{"formula": "monoclinic calcium titanium palladium phosphide (CaTiPd4P4)", "sg": "#12", "xc": "r2SCAN meta-GGA", "cell volume V [Å³]": 318.6, "number of atoms in the cell": 20, "volume per atom [Å³]": 15.93}